DFT results

Within r²SCAN, CoW [P4/mmm] is found to have a net magnetic moment per formula unit of 0.00 μB.
WCaSrBaO6 [Cm] was studied in r²SCAN, where its net magnetic moment per formula unit equals 0.00 μB.